Computed values

Task: estimate the DFT (r2SCAN) result for the (21-30) surface of Ta2Co3Si (P63/mmc).
Answer: E$_{surf}$ 2.95 J/m2

Q: What does r2SCAN+rVV10 give for the (001) surface of PdTe2 (Cmce) (ending in Te over Pd)?
A: The E$_{surf}$ is 0.27 J/m2.

Q: What does rev-vdW-DF2 give for the (100) surface of In2AlN2As (Imm2) (5.5 Å film) (remark: doubtful: it includes the strain energy of another functional's geometry)?
A: The E$_{surf}$ is 1.12 J/m2.

Q: What does hybrid DFT (HSE06) give for the (0001) surface of Ti2Pt3Zn2 (R-3m) (19.9 Å film) (remark: doubtful: it includes the strain energy of another functional's geometry)?
A: The E$_{surf}$ is 0.87 J/m2.

Task: estimate the DFT (r2SCAN) result for the (10-11) surface of trigonal As$_{2}$CaMg$_{2}$ (P-3m1) (Mg-terminated, with As beneath).
Answer: E$_{surf}$ 0.60 J/m2

Q: What does DFT (r2SCAN) give for the (001) surface of Zr2RhNi6 (C2/m) (12.0 Å film)?
A: The E$_{surf}$ is 2.35 J/m2.

Q: What does DFT (r2SCAN) give for the (210) surface of orthorhombic ordered CdSe$_{0.75}$S$_{0.25}$ (Pmn2$_{1}$)?
A: The E$_{surf}$ is 0.35 J/m2.

Q: What does hybrid DFT (HSE06) give for the (11-20) surface of hexagonal GeNbRu (P-6m2) (d$_{slab}$ = 4.2 Å) (remark: doubtful: it includes the strain energy of another functional's geometry)?
A: The E$_{surf}$ is 2.27 J/m2.

Q: What does DFT (r2SCAN) give for the (110) surface of Zr6PtSn (Pm-3)?
A: The E$_{surf}$ is 1.83 J/m2.

Q: What does r2SCAN+rVV10 give for the (010) surface of orthorhombic CdHg$_{2}$STe$_{2}$ (Cmc2$_{1}$)?
A: The E$_{surf}$ is 0.30 J/m2.

Q: What does DFT (r2SCAN) give for the (120) surface of orthorhombic Ga$_{2}$GeMgN$_{4}$ (Pmn2$_{1}$)?
A: The E$_{surf}$ is 1.87 J/m2.

Q: What does r2SCAN+rVV10 give for the (201) surface of orthorhombic BrIn (Cmcm)?
A: The E$_{surf}$ is 0.24 J/m2.

Task: estimate the DFT (r2SCAN) result for the (001) surface of orthorhombic Bi$_{2}$FeO$_{8}$Sb (Cmmm) (terminated by a half layer of FeO$_{2}$, with Bi beneath).
Answer: E$_{surf}$ 0.40 J/m2

Task: estimate the DFT (r2SCAN) result for the (201) surface of tetragonal Al$_{2}$Nb$_{3}$ (P4/mbm).
Answer: E$_{surf}$ 2.46 J/m2

Task: estimate the DFT (r2SCAN) result for the (110) surface of orthorhombic CoFe$_{5}$ (Cmmm).
Answer: E$_{surf}$ 2.67 J/m2

Task: estimate the DFT (r2SCAN) result for the (113) surface of monoclinic Ge$_{3}$Hf$_{3}$Ni (C2/m) (spin-restricted).
Answer: E$_{surf}$ 1.64 J/m2